Mg3Nb6O11 (P-3m1), Ti substituting for Nb, 1 in 12 | PBEsol | substitution energy: -0.7 eV
rock-salt InP, Ni atom occupying an In lattice site, substitution level 1/16 | PBEsol | substitution energy: -0.1 eV
wurtzite GaP (P63mc), V substituting for Ga, 1 in 18 | HSE06 | substitution energy: 0.2 eV
Zr3AlC2 MAX phase, Ge atom occupying a C lattice site, substitution level 1/12 | HSE06 | substitution energy: 2.8 eV
CrAu12In3 (P4/mmm), Cd atom occupying an In lattice site (site 1 of 2), substitution level 1/6 | WC (remark: doubtful: it includes the strain energy of another functional's geometry) | substitution energy: -0.2 eV
beta-MoSi2 (P6222), Gd atom occupying a Mo lattice site, substitution level 1/9 | PET-OMat-S (machine-learned potential) | substitution energy: 2.1 eV
SrB4O7 (Pmn21), N atom occupying an O lattice site (site 3 of 4), substitution level 1/28 | SevenNet-0 (machine-learned potential) | substitution energy: 4.9 eV
Au4InSn2 (Pbam), Pt substituting for Au (next to 2 Au, 2 In and 3 Sn), 1 in 16 | r2SCAN | substitution energy: -0.5 eV